compound & symmetry & theory & result \\
\hline
hexagonal Hf₆Zr₂Fe & No. 189 & r²SCAN & mean Bader basin volume (Hf) 20.1 Å³; mean Bader basin volume (Zr) 24.8 Å³; mean Bader basin volume (Fe) 21.1 Å³ \\
monoclinic Ni₆Al₃Si & No. 11 & r²SCAN & mean Bader basin volume (Ni) 14.1 Å³; mean Bader basin volume (Al) 5.5 Å³; mean Bader basin volume (Si) 11.0 Å³ \\
hexagonal LaAgSi & No. 194 & r²SCAN & mean Bader basin volume (La) 22.7 Å³; mean Bader basin volume (Ag) 22.9 Å³; mean Bader basin volume (Si) 25.4 Å³ \\
tetragonal ScZr₂TaO & No. 123 & r²SCAN & mean Bader basin volume (Sc) 11.2 Å³; mean Bader basin volume (Zr) 17.2 Å³; mean Bader basin volume (Ta) 32.1 Å³; mean Bader basin volume (O) 10.4 Å³ \\
tetragonal Fr₂GaCl₅ & No. 107 & r2SCAN+rVV10 & mean Bader basin volume (Fr) 41.6 Å³; mean Bader basin volume (Ga) 10.3 Å³; mean Bader basin volume (Cl) 32.5 Å³ \\
tetragonal CaPt₇Sb₂P₂ & No. 139 & r²SCAN & mean Bader basin volume (Ca) 10.5 Å³; mean Bader basin volume (Pt) 20.3 Å³; mean Bader basin volume (Sb) 22.4 Å³; mean Bader basin volume (P) 14.5 Å³ \\
YZn11Ge & C2/m & r²SCAN & mean Bader basin volume (Y) 16.5 Å³; mean Bader basin volume (Zn) 15.1 Å³; mean Bader basin volume (Ge) 19.4 Å³ \\
triclinic C₆H₁₁ClNO₂Rh & No. 2 & r2SCAN+rVV10 & mean Bader basin volume (N) 9.2 Å³; mean Bader basin volume (H) 6.5 Å³; mean Bader basin volume (Rh) 18.8 Å³; mean Bader basin volume (C) 9.3 Å³; mean Bader basin volume (O) 19.9 Å³; mean Bader basin volume (Cl) 32.0 Å³ \\
rhombohedral EuAl₂O(BO₃)₂ & No. 155 & r²SCAN & mean Bader basin volume (Eu) 18.6 Å³; mean Bader basin volume (Al) 3.6 Å³; mean Bader basin volume (B) 1.6 Å³; mean Bader basin volume (O) 18.0 Å³ \\
YCr6Si6 & Amm2 & r²SCAN & mean Bader basin volume (Y) 13.6 Å³; mean Bader basin volume (Cr) 11.4 Å³; mean Bader basin volume (Si) 16.9 Å³ \\
Ac2HgO2S2 & P-3m1 & r2SCAN+rVV10 & mean Bader basin volume (Hg) 34.7 Å³; mean Bader basin volume (Ac) 23.2 Å³; mean Bader basin volume (O) 16.6 Å³; mean Bader basin volume (S) 32.3 Å³ \\
As2Te & P-3m1 & r2SCAN+rVV10 & mean Bader basin volume (As) 22.2 Å³; mean Bader basin volume (Te) 30.4 Å³ \\
monoclinic CsRb₂BiBr₆ & No. 14 & r2SCAN+rVV10 & mean Bader basin volume (Cs) 39.6 Å³; mean Bader basin volume (Rb) 29.6 Å³; mean Bader basin volume (Bi) 21.9 Å³; mean Bader basin volume (Br) 44.1 Å³ \\
monoclinic SrPO₃F (strontium monofluorophosphate) & No. 14 & r²SCAN & mean Bader basin volume (Sr) 16.5 Å³; mean Bader basin volume (P) 2.8 Å³; mean Bader basin volume (O) 16.2 Å³; mean Bader basin volume (F) 13.7 Å³ \\
monoclinic C₁₄H₁₆N₂O₆Zn & No. 14 & r2SCAN+rVV10 & mean Bader basin volume (N) 13.5 Å³; mean Bader basin volume (H) 5.0 Å³; mean Bader basin volume (Zn) 8.9 Å³; mean Bader basin volume (C) 9.3 Å³; mean Bader basin volume (O) 16.3 Å³ \\
orthorhombic MoNiPt & No. 44 & r²SCAN & mean Bader basin volume (Mo) 12.9 Å³; mean Bader basin volume (Ni) 11.1 Å³; mean Bader basin volume (Pt) 17.0 Å³ \\
tetragonal BaFe₂AmO₅ & No. 123 & r2SCAN+U & mean Bader basin volume (Ba) 22.0 Å³; mean Bader basin volume (Fe) 9.4 Å³; mean Bader basin volume (Am) 16.4 Å³; mean Bader basin volume (O) 12.5 Å³ \\
cubic VCrRuSi & No. 216 & r²SCAN & mean Bader basin volume (V) 9.4 Å³; mean Bader basin volume (Cr) 10.8 Å³; mean Bader basin volume (Ru) 16.9 Å³; mean Bader basin volume (Si) 12.9 Å³ \\
trigonal Ac₄O₂Se₃F₂ & No. 164 & r²SCAN & mean Bader basin volume (Ac) 23.3 Å³; mean Bader basin volume (O) 17.2 Å³; mean Bader basin volume (Se) 34.4 Å³; mean Bader basin volume (F) 12.5 Å³ \\
tetragonal Sc₂Rh₅B₂As & No. 127 & r²SCAN & mean Bader basin volume (Sc) 9.8 Å³; mean Bader basin volume (Rh) 16.4 Å³; mean Bader basin volume (B) 7.8 Å³; mean Bader basin volume (As) 15.6 Å³ \\
monoclinic C₁₅H₁₂Cl₂N₂O₃ & No. 9 & r2SCAN+rVV10 & mean Bader basin volume (C) 9.6 Å³; mean Bader basin volume (H) 5.7 Å³; mean Bader basin volume (O) 15.0 Å³; mean Bader basin volume (N) 12.9 Å³; mean Bader basin volume (Cl) 30.2 Å³ \\
monoclinic NiSO₄·H₂O & No. 15 & r2SCAN+U & mean Bader basin volume (Ni) 8.8 Å³; mean Bader basin volume (H) 1.5 Å³; mean Bader basin volume (S) 3.4 Å³; mean Bader basin volume (O) 14.1 Å³ \\
hexagonal BaPd₃Sn₂ & No. 183 & r²SCAN & mean Bader basin volume (Ba) 26.7 Å³; mean Bader basin volume (Pd) 21.8 Å³; mean Bader basin volume (Sn) 21.7 Å³ \\
hexagonal YSeF (yttrium fluoroselenide) & No. 194 & r²SCAN & mean Bader basin volume (Y) 14.1 Å³; mean Bader basin volume (Se) 36.4 Å³; mean Bader basin volume (F) 13.7 Å³ \\